{"formula": "Co1 Si2 Zr3", "sg": "Pnma", "xc": "r²SCAN", "states at the Fermi level [per eV per atom]": 0.54}